{"compound": "SrAuAgO2", "space_group": "C2/c, #15", "method": "LDA", "V/N [Å³ per atom]": 16.2}
{"compound": "Ir0.254Rh0.746", "space_group": "Fm-3m, #225", "system": "random substitutional alloy", "method": "r²SCAN", "V/N [Å³ per atom]": 13.8}
{"compound": "RhNiLaSbP", "space_group": "P4/nmm, #129", "method": "r²SCAN", "V/N [Å³ per atom]": 18.6}
{"compound": "NaAu3Ga4S8", "space_group": "C2", "method": "r2SCANh", "V/N [Å³ per atom]": 23.6}
{"compound": "MoNaTeO6", "space_group": "P-31c, #163", "method": "r²SCAN", "V/N [Å³ per atom]": 13.6}
{"compound": "NiLi2Co6Zr6", "space_group": "Immm, #71", "method": "GGA-PBEsol", "V/N [Å³ per atom]": 14.9}
{"compound": "PrNaO2", "space_group": "I41/amd, #141", "method": "r²SCAN", "V/N [Å³ per atom]": 15.9}
{"compound": "CuAg2Au5", "space_group": "I4/mmm, #139", "method": "PET-OMAD-S (machine-learned potential)", "V/N [Å³ per atom]": 16.2}
{"compound": "Cs2SrRuO6", "space_group": "Fm-3m", "method": "HSEsol", "V/N [Å³ per atom]": 16.0}
{"compound": "AlV2As3", "space_group": "P63/mmc, #194", "method": "r2SCAN+rVV10", "V/N [Å³ per atom]": 16.9}
{"compound": "Tm2Te5", "space_group": "Cmcm", "method": "r2SCAN+rVV10", "V/N [Å³ per atom]": 28.7}
{"compound": "Pd3Pb2Se2", "space_group": "R-3m", "method": "r²SCAN", "V/N [Å³ per atom]": 21.7}
{"compound": "CuTl2LiSiTe4", "space_group": "Ima2, #46", "method": "r2SCAN+rVV10", "V/N [Å³ per atom]": 29.2}
{"compound": "SrLaGa2", "space_group": "Amm2", "method": "r²SCAN", "V/N [Å³ per atom]": 29.4}
{"compound": "K2AcSbTe4", "space_group": "P2/m", "method": "r2SCAN+rVV10", "V/N [Å³ per atom]": 38.1}
{"compound": "InAgGeS4", "space_group": "I-4, #82", "method": "r2SCAN+rVV10", "V/N [Å³ per atom]": 22.9}